Computed values

Q: What does PBEsol+DMFT give for the (10-10) surface of Ti6Ga2As [P-62m] (18.1 Å film)?
A: The γ is 28.521 mJ/(mol K²).

Q: What does PBEsol+DMFT give for the (1 0 0) face of tetragonal TmCo2B2C [I4/mmm] (film thickness 3.5 Å)?
A: The γ is 19.338 mJ/(mol K²).